Calculated properties

orthorhombic Ba2GeO4 in Pnma
functional: r²SCAN
vibrational entropy at 50 K: 25.9 J/(mol K)
vibrational entropy at 100 K: 68.6 J/(mol K)
vibrational entropy at 200 K: 138.6 J/(mol K)
vibrational entropy at 298 K: 191.8 J/(mol K)
vibrational entropy at 600 K: 300.3 J/(mol K)
vibrational entropy at 1000 K: 386.4 J/(mol K)

monoclinic MgCd2Te3 in Cc
functional: r2SCAN+rVV10
vibrational entropy at 50 K: 56.4 J/(mol K)
vibrational entropy at 100 K: 121.2 J/(mol K)
vibrational entropy at 200 K: 209.4 J/(mol K)
vibrational entropy at 298 K: 266.4 J/(mol K)
vibrational entropy at 600 K: 368.4 J/(mol K)
vibrational entropy at 1000 K: 444.6 J/(mol K)

MnGeTeO6 in P312
functional: r2SCAN+U
vibrational entropy at 50 K: 7.2 J/(mol K)
vibrational entropy at 100 K: 32.4 J/(mol K)
vibrational entropy at 200 K: 93.6 J/(mol K)
vibrational entropy at 298 K: 150.3 J/(mol K)
vibrational entropy at 600 K: 279.9 J/(mol K)
vibrational entropy at 1000 K: 387.9 J/(mol K)

tetragonal Ba4CaF10 in I4/m
functional: r²SCAN
vibrational entropy at 50 K: 39 J/(mol K)
vibrational entropy at 100 K: 140 J/(mol K)
vibrational entropy at 200 K: 326 J/(mol K)
vibrational entropy at 298 K: 458 J/(mol K)
vibrational entropy at 600 K: 708 J/(mol K)
vibrational entropy at 1000 K: 897 J/(mol K)